DFT results

[PET-OMAD-S (machine-learned potential)] In4Bi3P (P-43m, cubic): unit cell volume = 275.0 Å³, number of formula units Z = 1
[HSE06 hybrid DFT] delafossite CuScO2 (R-3m, rhombohedral): unit cell volume (hexagonal axes, Z = 3) = 153.4 Å³
[PET-OMat-S (machine-learned potential)] Fe3CoB2 (Fmm2, orthorhombic): unit cell volume = 214.7 Å³, number of atoms in the cell = 24
[PBE+D3(BJ)] VS2 (R3m, rhombohedral): unit cell volume (hexagonal axes, Z = 3) = 145.9 Å³, volume per atom = 16.21 Å³
[r2SCAN meta-GGA] Cu12Zn3Ge (P4/mmm, tetragonal): unit cell volume (Z = 1) = 192.2 Å³
[r2SCAN meta-GGA] vacancy-ordered double perovskite Cs2TeBr6: unit cell volume (36 atoms) = 1358 Å³
[r2SCAN meta-GGA] SrRhAl2 (Cmcm): unit cell volume = 353.3 Å³, number of atoms in the cell = 16
[r2SCAN meta-GGA] RbCuHgF6 (F-43m): unit cell volume = 576.7 Å³, number of atoms in the cell = 36, volume per atom = 16.02 Å³
[r2SCAN+SOC] CaLa2Hg3 (P4/mmm, tetragonal): unit cell volume = 170.4 Å³, number of formula units Z = 1
[r2SCAN meta-GGA] Pb2OF2 (P42/nmc, tetragonal): unit cell volume (20 atoms) = 375.5 Å³
[HISS] MgHg2ZnSeTe3 (Cm): unit cell volume (16 atoms) = 496.6 Å³
[GGA-PBEsol] ZnLu2O4 (Fd-3m, cubic): unit cell volume (Z = 8) = 743.5 Å³